{"formula": "AgHg4Te4I", "sg": "Cm", "xc": "HSE06+D3", "volume of the conventional unit cell (20 atoms) [Å³]": 663.4}